Simulation summary

Formula  Symmetry  Case  Theory  Remark  Energy of formation [eV/atom]  experiment
CuBe2AlB2  P-4m2  -  r2SCAN meta-GGA  -  0.09  -
Na3ON3  R-3m, rhombohedral  -  vdW-DF-cx  -  -0.59  -
BaUO3  Pnma  -  r2SCAN+rVV10  -  -3.44  BaUO3 (phase not stated): formation enthalpy -1690 kJ/mol (298.15 K, adopted value, derived from oxygen-rich BaUO3+x samples, solution calorimetry)
CdRh2Te  Fm-3m, cubic  -  r2SCAN meta-GGA  -  -0.03  -
MoCa2Cl6  Pmm2, orthorhombic  -  r2SCAN+rVV10  -  -2.15  -
CuMn2Sb2O10H4  P21/c, monoclinic  -  PBE0  -  -1.35  -
WBeBa2O6  R3m, rhombohedral  -  PBE0  -  -2.69  -
CaPdIn4  Pmma  -  r2SCAN meta-GGA  -  -0.48  -
Sc2Rh3Ir  P63/mmc  -  r2SCAN meta-GGA  -  -0.77  -
PbZnPd3S2  R-3m, rhombohedral  -  DFT (PBEsol)  -  -0.38  -
PtBa2H6  Cmce, orthorhombic  -  r2SCAN meta-GGA  -  -0.60  -
OsMgSi  P4/nmm, tetragonal  -  DFT (PBE)  -  -0.28  -
Sr2Fe(CN)2  I4/mmm  -  r2SCAN meta-GGA  -  -0.50  -
OsAgO2Cl2  Amm2, orthorhombic  -  r2SCAN meta-GGA  -  -0.82  -
TiInN2  P4/nmm  2 + 2 superlattice  DFT (PBEsol)  -  -0.71  -
KCsH2F4  I422, tetragonal  -  DFT-LDA  doubtful: it includes the strain energy of another functional's geometry  -2.46  -
Pb2GeSiO6  Pmn21, orthorhombic  -  r2SCAN meta-GGA  -  -1.95  -
orthorhombic GeSe  -  -  vdW-DF-cx  -  -0.24  formation enthalpy -50.3 kJ/mol (298.15 K)
thortveitite-type Mg2P2O7  -  -  r2SCAN meta-GGA  -  -2.77  -
Rh3TlInSe2  R-3m  -  r2SCAN meta-GGA  -  -0.41  -
elpasolite EuKCs2F6  -  -  r2SCAN meta-GGA  -  -3.38  -
MgCrF3  Pm-3m  -  r2SCAN meta-GGA  -  -2.67  -
vacancy-ordered double perovskite Cs2ZrBr6  Fm-3m  -  r2SCAN+rVV10  -  -1.93  formation enthalpy -1665 kJ/mol (298 K)
InSc2YN4  Cccm, orthorhombic  -  DFT (PBEsol)  -  -1.43  -
RbSnBr3  Imma  -  r2SCAN+rVV10  -  -1.30  -
TcNa2O3  C2/m, monoclinic  -  r2SCAN+rVV10  -  -1.85  -
UFe2O6  P-31m, trigonal  -  r2SCAN meta-GGA  -  -2.33  -
CsGeSiH  P3m1  -  r2SCAN meta-GGA  -  -0.15  -
Mo2Nb2Sr3BaO12  R32, rhombohedral  -  r2SCAN meta-GGA  -  -2.90  -
LaNiGe  I41md  -  r2SCAN meta-GGA  -  -0.77  -
AuFeRb2Cl6  I4/mmm, tetragonal  -  r2SCAN+rVV10  -  -1.45  -
Lu4B2O9  P21/m  -  HSE06 hybrid DFT  -  -3.32  -